DFT results

r2SCAN+rVV10 run on trigonal As4Ca8Cd3MgTe6 (space group P-3m1) finished: unit cell volume = 1235 Å³, number of formula units Z = 2
r2SCAN+U run on monoclinic NbO8V3 (space group Cm) finished: unit cell volume = 292.3 Å³, number of atoms in the cell = 24
HSE03 run on orthorhombic Si6TaTi2 (space group C222) finished: unit cell volume (Z = 2) = 253.5 Å³, volume per atom = 14.08 Å³
Stillinger-Weber (force field) run on cubic Cd4S3Te (space group P-43m) finished: unit cell volume (8 atoms) = 215.7 Å³, volume per atom = 26.96 Å³